Formula & Symmetry & Method & Result \\
\hline
AgPtTeO$_{6}$ & C2/c, #15 & r2SCAN meta-GGA & cell volume V (36 atoms) 452.2 Å³; volume per atom 12.56 Å³ \\
barium silver copper phosphide (Ba$_{2}$AgCuP$_{2}$) & P$\bar{6}$m2, #187 & DFT-LDA & volume of the unit cell (6 atoms) 139.9 Å³ \\
Ti-Au compound TiAu$_{4}$ & I4/m, #87 & DFT (PBE) & unit-cell volume (Z = 2) 173.5 Å³ \\
rubidium hafnium arsenide (Rb$_{2}$HfAs$_{2}$) & Ibam, #72 & r²SCAN+rVV10 & unit cell volume 712.6 Å³; number of formula units Z 4 \\
Cr-Ir compound CrIr$_{2}$ & Fmmm, #69 & DFT-LDA & volume of the conventional unit cell 156.0 Å³; number of atoms in the cell 12; volume per atom 13.00 Å³ \\
CuPtSbS$_{2}$ & Pnma, #62 & r²SCAN+rVV10 & unit-cell volume 385.8 Å³; number of formula units Z 4; volume per atom 19.29 Å³ \\
Mn$_{3}$Al$_{3}$SiGe$_{2}$ & Fmm2, #42 & DFT (PBEsol) & unit-cell volume 448.6 Å³; number of formula units Z 4; volume per atom 12.46 Å³ \\
Ca-Zn-Ga compound CaZn$_{2}$Ga$_{3}$ & P6/mmm, #191 & PET-MAD-S 1.6 (machine-learned potential) & unit cell volume (Z = 1) 112.8 Å³; volume per atom 18.81 Å³ \\
TaRuNiCu & I-4m2 & MACE-MPA-0 (machine-learned potential) & volume of the conventional unit cell (8 atoms) 109.5 Å³ \\
AgTl5 & I4/mcm & DFT (PBEsol) & volume of the unit cell (Z = 4) 657.1 Å³ \\
MgScIrCu & F-43m & DFT (PBEsol) & volume of the unit cell (16 atoms) 249.3 Å³ \\
nickel titanium niobium nitride (NiTi$_{2}$NbN$_{5}$) & P$\bar{6}$m2, #187 & r2SCAN meta-GGA & cell volume 99.99 Å³; number of formula units Z 1 \\